| crystal | symmetry | system | method | remark | result |
|---|---|---|---|---|---|
| C2 Se1 Te1 Y4 | P-6m2, No. 187 | - | r2SCAN | - | interband ε2 (0.5 eV) 0.40; interband ε2 (0.75 eV) 2.6; interband ε2 (1 eV) 5.5; interband ε2 (1.25 eV) 6.0; interband ε2 (1.5 eV) 6.2; interband ε2 (2 eV) 6.7 |
| ordered In<sub>0.25</sub>Ga<sub>0.75</sub>As | Pm, No. 6 | substitutional germanium on the arsenic site (GeAs) (site 3 of 4), substituted fraction x = 1/16 | r2SCAN | - | lattice constant a 6.747 Å; lattice constant b 4.059 Å; lattice constant c 7.048 Å; mean distance from the doped site to its 4 nearest neighbours 2.464 Å; change in volume per atom 0.022 % |
| Bi3NbO7 | P-1 | - | r2SCAN | has imaginary modes | electronic permittivity 6.11; refractive index 2.47; birefringence 0.057; reflectance below the gap 0.180; electronic polarisability 24.7 Å³ per formula unit; highest polar longitudinal frequency 708 cm-1 |
| Ba1 Ir1 O6 Os1 | Imma, No. 74 | - | r2SCAN | - | states at Fermi level with spin-orbit coupling 0.40 per eV per atom |
| AuGaSTe | Cc | - | PBEsol | - | mean distance from the Au site to its 4 nearest neighbours 2.868 Å |
| Gd2MoO6 | C2/c | (42-1) surface | r2SCAN | - | surface energy 0.83 J/m2 |
| Br3 Li2 Rb1 | Immm, No. 71 | - | r2SCAN+rVV10 | - | mean electron effective mass 0.37 m_e |
| Al5 Cu1 Te8 | C2, No. 5 | - | r2SCAN+rVV10 and r2SCAN | signs depend on the cell's orientation | piezoelectric strain coefficient (d34) 1.2 pC/N; piezoelectric strain coefficient (d36) 0.5 pC/N |
| ordered FeSn<sub>0.5</sub>Ge<sub>0.5</sub> | P4/mmm, No. 123 | - | r2SCAN | - | density of states within about 0.2 eV of the Fermi level 0.354 states/eV per atom; shear modulus (Hill average) 47.83 GPa; Young's modulus (Hill average) 131.8 GPa; elastic constant C11 242.8 GPa; elastic constant C12 184.3 GPa; elastic constant C13 113.2 GPa |
| Au1 Eu1 In4 | Cmcm, No. 63 | - | r2SCAN | - | electrons per atom (filled shells, Eu 5d) 1.7; band centre from the Fermi level (filled shells, Eu 5d) -2.95 eV; electrons per atom (filled shells, Eu 4f) 6.9; band centre from the Fermi level (filled shells, Eu 4f) -0.49 eV; electrons per atom (filled shells, Au 5d) 9.5; band centre from the Fermi level (filled shells, Au 5d) -5.44 eV |
| Cl1 F6 K1 | R-3, No. 148 | - | r2SCAN | - | energy above hull 0.0 meV/atom; cohesive energy 2.20 eV/atom; density 2.79 g/cm³ |
| B1 N3 Sr3 | P4/mmm, No. 123 | nitrogen-site vacancy (VN), 1c site (0.5, 0.5, 0), most favorable growth conditions for this defect | r2SCAN with HSE06 band edges | further charges may be stable | formation energy with Fermi level in mid gap 0.07 eV |
| Cl5 Na1 Ru1 | C2/c, No. 15 | - | r2SCAN+rVV10 | - | electron mass (at 5° from the normal to the bc plane) 26 m_e; electron mass (at 5° from c) 49 m_e |
| Au1 C4 Sc6 | Cmcm, No. 63 | - | r2SCAN | - | formation energy -0.61 eV/atom |
| B2 Ba1 Mg1 O6 Sr1 | Cm, No. 8 | - | r2SCAN | - | density 4.623 g/cm³; mean distance to the nearest neighbour 1.678 Å; lattice constant a 9.230 Å; lattice constant b 5.222 Å; lattice constant c 6.206 Å; β of the conventional cell 118.2 ° |
| alpha-VO(TeO<sub>3</sub>) | - | T/K = 600 | r2SCAN+U | - | frequency below which heat is carried in 100 nm grains (50%) 68 cm-1; frequency below which heat is carried in 100 nm grains (90%) 243 cm-1 |